According to DFT-HSE06, GaSb(BO3)2 (C2) has a volume of the unit cell (Z = 2) of 277.4 Å³.
At the DFT-r2SCAN level, the lanthanum niobium oxide LaNb3O9 (C2/m) shows a volume of the unit cell (52 atoms) of 735.3 Å³.
According to DFT-r2SCAN, VAl8 (I4/mmm) (remark: doubtful) has a volume of the unit cell of 280.8 Å³ and a number of formula units Z of 2.
According to DFT-PBEsol, the barium calcium selenide Ba3CaSe4 (P4/mmm) has a volume of the unit cell of 263.9 Å³ and a number of formula units Z of 1.
At the DFT-r2SCAN level, the tungsten vanadium titanium carbide WVTiC3 (P-6) shows a volume of the unit cell (6 atoms) of 61.27 Å³.
At the r2SCAN+D3(BJ) level, Ag1 S2 Sb1 (Pnma) shows a volume of the unit cell (16 atoms) of 369.4 Å³.
At the BLYP+D3(BJ) level, Ge1 Mg2 O6 Si1 (R3) shows a volume of the unit cell (hexagonal axes) of 284.8 Å³ and a number of formula units Z of 3.
According to DFT-PBEsol, wurtzite BN has a volume of the unit cell of 23.50 Å³, a number of formula units Z of 2 and a volume per atom of 5.876 Å³.
According to SevenNet-l3i5 (machine-learned potential), the indium gallium telluride InGaTe2 (I222) has a volume of the unit cell of 502.7 Å³ and a number of formula units Z of 4.
According to MACE-MPA-0 (machine-learned potential), 14H-SiC has a volume of the unit cell of 295.8 Å³ and a number of atoms in the cell of 28.
At the r2SCANh level, Fe2 Ge1 S4 (I-42m) shows a volume of the unit cell (14 atoms) of 321.4 Å³.
According to DFT-r2SCAN, Pb4SnF10 (R-3m) has a volume of the unit cell (hexagonal axes, Z = 3) of 770.8 Å³.